{"compound": "GeMg2Ni3", "space_group": "No. 166", "method": "GGA-PBEsol", "resistivity of a square wire of width 8 nm at 300 K [μΩ·cm]": 15.5}